r2SCAN gives Al<sub>4</sub>Pt<sub>3</sub>Sr<sub>2</sub>Si (P-4m2, #115) a states at the Fermi level of 0.46 per eV per atom.